Calculated properties

r²SCAN run on BaPd2GaSn (space group P4/nmm) finished: width of the photon-energy range with hyperbolic dispersion = 0.00 eV, mean imaginary part of the interband dielectric function from 800 to 2500 nm = 37
r²SCAN run on Ba2Au3Bi (space group No. 69) finished: Bi 6p electron count per atom (filled states) = 4.3, occupied Bi 6p band center relative to the Fermi level = -2.21 eV
r²SCAN+rVV10 run on indium(II) telluride-II, (210) surface plane finished: work function = 4.4 eV
evGW@r²SCAN run on Ba2HgAs2 (space group No. 36), (001) biaxial strain, ε∥ = -2.4%, ε⊥ = 0 finished: calculated energy band gap = 0.5 eV
r²SCAN run on HfNi2As2 (space group No. 164), (11-20) surface plane, thickness t = 3.9 Å finished: average nearest-neighbor distance = 2.379 Å, distance between the top and bottom atomic planes of the slab = 2.519 Å, minimum atomic pair distance r_min = 2.321 Å
r²SCAN with HSE06 band edges run on 15R-carborundum, Li_i center, Δμ at the growth limit of lowest defect ΔHf finished: E_form at the VBM (q = +1) = -0.14 eV, E_form at the VBM (q = 0) = 2.67 eV
r²SCAN run on FePd6Cu (space group No. 123) finished: EFG Vzz (Fe) = -0.86 ×10²¹ V/m², EFG asymmetry (Fe) = 0.00, EFG Vzz (Cu) = 0.49 ×10²¹ V/m², EFG asymmetry (Cu) = 0.00, unsigned quadrupole coupling constant (QCC) of Cu = 2.59 MHz, highest-frequency Cu NQR line = 1.29 MHz
HSE run on amorphous Se0.374As0.36Ge0.16Te0.106 (remark: a learned potential made the glass) finished: calculated Eg excluding tail states = 1.855 eV
r²SCAN run on Ba7CaIr2O12 (space group No. 155), Ir-193 Mossbauer data finished: Ir isomer shift δ (vs. Ir metal) = -1.03 mm/s
HSE run on LiHf(CO3)(PO4) (space group No. 31) finished: calculated energy band gap = 7.0 eV
MACE-MPA-0 (machine-learned potential) run on Gd3ZrO (space group No. 115) finished: Hill-averaged shear modulus GH = 44.82 GPa, aggregate Young's modulus Y (VRH) = 114.0 GPa, νH = 0.271, polycrystalline longitudinal elastic wave velocity vl = 4.159 km s⁻¹, polycrystalline transverse sound velocity = 2.330 km s⁻¹, θD from the mean sound velocity = 270.4 K
r²SCAN run on YbNb3O6 (space group No. 182) finished: mean atomic volume = 13 Å³ per atom